Calculated properties

YCu$_2$BiO$_2$Se$_2$ in P4mm, point defect Br$_\text{Se}$ (site 1 of 2), 1/8 substitution
functional: MACE-MPA-0+D3(BJ) (machine-learned potential)
remark: doubtful: the cell, or its vacuum, may be too small for this result
substitution energy: -0.38 eV

monoclinic wolframite scandium niobate, point defect Na$_\text{Nb}$, 1/4 substitution
functional: r²SCAN
substitution energy: 12.91 eV

La3MnAlS7 in P6_3, Lu_La defect, 1-in-6 replacement
functional: r²SCAN
remark: not the ground state
substitution energy: 0.98 eV

In$_2$AlN$_3$ in P6$_3$mc, point defect Ge$_\text{Al}$, 1/8 substitution
functional: GGA-PBEsol
remark: doubtful
substitution energy: 2.65 eV